When Zr$_{5}$NbCN$_{5}$ (space group P4/mmm, No. 123) is calculated with r2SCAN+D3(BJ), the near-Fermi-level density of states (DOS, window half-width ≈ 0.4 eV) is 0.274 states/eV per atom.
We ran r2SCAN+U on MnVP$_{2}$O$_{7}$ (space group C2, No. 5) and found that its elastic constant C$_{11}$ is 243 GPa, its elastic constant C$_{12}$ is 67.1 GPa, its elastic constant C$_{13}$ is 93.5 GPa, its elastic constant C$_{22}$ is 196 GPa, its elastic constant C$_{23}$ is 120 GPa and its elastic constant C$_{33}$ is 188 GPa.
We ran r2SCAN+rVV10 shifted to the HSE06 gap on C4H6N6O6 (space group P-1) and found that its lowest photon energy with direct absorption coefficient α$_{dir}$ ≥ 1 μm⁻¹ is 3.11 eV, its calculated onset energy in excess of the band gap E$_{g}$ is 0.00 eV, its lowest photon energy with direct absorption coefficient α$_{dir}$ ≥ 10 μm⁻¹ is 3.33 eV, its α$_{direct}$ at λ = 589 nm is 0.00 per μm and its limiting efficiency of a 0.5-micrometre-thick solar cell based on the direct absorption spectrum is 3.4 %.
When Bi$_{4}$Se$_{2}$S (space group R-3m, No. 166) (at 4.5 GPa) is calculated with HSE06+D3(BJ), the average volume per atom is 26.0 Å³ per atom.